Computed values

ScZr in P-6m2 / DFT (r2SCAN) / specific surface energy of the easiest face in its most favourable termination 1.20 J/m2 / work function of the most stable termination of the lowest-energy surface 3.91 eV